r²SCAN predicts that tetragonal K2O4Sr in P-4m2, tetragonal has a ρ of 3.40 g/cm3, a formation energy with respect to competing phases of 226 meV atom⁻¹ and a crystal binding energy relative to isolated atoms of 3.49 eV/atom.